{"formula": "hexagonal RbScO₂", "sg": "No. 194", "xc": "CAM-B3LYP", "lowest zone-center optical phonon frequency (negative if imaginary) [cm^-1]": 68.15}
{"formula": "monoclinic La₂Ti₄O₁₁", "sg": "No. 15", "case": "(1 0 -1) surface plane, O-terminated, with O and La beneath, from the bulk band edges", "xc": "HSE06", "E_vac − E_CBM [eV]": 3.01}
{"formula": "chalcopyrite zinc silicon diphosphide", "sg": "No. 122", "xc": "a learned potential, quasi-harmonic to first order, on a structure that the potential relaxed and DFT didn't", "mean linear thermal expansivity at 300 K calculated with a machine-learned force field (MLFF) [ppm/°C]": 4.6, "average coefficient of linear thermal expansion between 300 and 1000 K from a machine-learned interatomic potential [ppm/°C]": 5.6, "average Grüneisen parameter at 300 K from a machine-learning potential": 0.72, "(∂P/∂T)_V at 300 K from a machine-learned interatomic potential [MPa/K]": 1.30, "α_a(300 K) from a machine-learned interatomic potential [ppm/°C]": 5.7, "b-axis CTE at 300 K (ML potential) [ppm/°C]": 5.7, "measured": "linear thermal expansion coefficient 4.4 10⁻⁶/K (chalcopyrite, polycrystal, 298 K)"}
{"formula": "orthorhombic Rh₂B", "sg": "No. 62", "xc": "r2SCAN", "bulk modulus B [GPa]": 229}
{"formula": "cubic ScPd₂Cd", "sg": "No. 225", "xc": "r2SCAN", "free-carrier plasma energy without interband screening [eV]": 6.54, "lowest plasmon excitation energy [eV]": 10.72, "plasmonic figure of merit −ε′/ε″ at 633 nm": 0.08, "solar absorptance α_s (opaque) [%]": 36, "light transmittance τ_v of a 10 nm layer [%]": 47, "average interband dielectric loss factor ε″ over the 800–2500 nm band": 12}
{"formula": "hexagonal La₂ZnSi₃", "sg": "No. 187", "xc": "r2SCAN", "resistivity–mean free path product along the worst axis [×10⁻¹⁶ Ω m²]": 81.9}
{"formula": "rhombohedral ordered Mg₀.₂Zn₀.₈Se", "sg": "No. 160", "xc": "r2SCAN", "V/N [Å³/atom]": 23.4}
{"formula": "tetragonal ordered In₀.₂₅Al₀.₇₅As", "sg": "No. 121", "xc": "HSE06", "theoretical band gap E_g [eV]": 2.16}
{"formula": "tetragonal CuInGa", "sg": "No. 129", "xc": "r2SCAN", "hyperbolic spectral bandwidth Δ(ħω) [eV]": 0.00, "average interband dielectric loss factor ε″ over the 800–2500 nm band": 35}
{"formula": "rhombohedral Tl₃AsS₃", "sg": "No. 160", "xc": "r2SCAN+rVV10", "ΔE_f [eV/atom]": -0.39}
{"formula": "tetragonal EuRu₂As₂", "sg": "No. 139", "xc": "r2SCAN", "volume dependence of the magnetic moment, ∂ln m/∂ln V": 0.12, "bulk modulus B [GPa]": 63.5}
{"formula": "orthorhombic VZn₂", "sg": "No. 65", "xc": "r2SCAN+rVV10", "bulk modulus B [GPa]": 114}